{"compound": "Ba2FeWO6", "space_group": "Immm", "system": "neutral barium vacancy (V_Ba), at the Ba-rich extreme", "method": "r²SCAN+U", "change in total magnetization [μ_B]": 2}
{"compound": "CdI2-type VCl2", "space_group": "P-3m1", "system": "neutral Cl vacancy, Cl-rich", "method": "r²SCAN+U+rVV10", "change in total magnetization [μ_B]": 1}
{"compound": "Mo2O3", "space_group": "R-3c", "system": "neutral O vacancy, O-rich", "method": "r²SCAN+U", "change in total magnetization [μ_B]": 0.0}
{"compound": "Sr6ZrO8", "space_group": "Fm-3m", "system": "neutral Zr vacancy, Zr-rich", "method": "r²SCAN", "change in total magnetization [μ_B]": 0.0}
{"compound": "β-ZnMoO4", "system": "neutral zinc vacancy (V_Zn), at the Zn-rich extreme", "method": "r²SCAN", "change in total magnetization [μ_B]": 0.0}